Q: What does DFT (r2SCAN) give for BaMg2Ag (#160)?
A: The magnetization M is 0.07 μB per atom.

Q: What does DFT (r2SCAN) give for PdTa3S6 (P63/mcm)?
A: The average Bader volume of Pd is 16.0 Å³, the average Bader volume of Ta is 12.9 Å³ and the average Bader volume of S is 21.3 Å³.

Q: What does r²SCAN with HSE06 band edges give for Na vacancy in NaAlSiO4 (Pca21) (site 4a at 0.02 0.05 0) (remark: further charges may be stable)?
A: The no. of unpaired electrons for defect charge 0 is 1 and the no. of unpaired electrons for defect charge -1 is 0.00.

Q: What does r²SCAN+rVV10 give for a Ta5Si3(110) (I4/mcm)/AlAsO4(01-12) (P3_121) stack?
A: The d_min (film–substrate) is 2.04 angstrom and the interface dipole potential is -0.414 eV.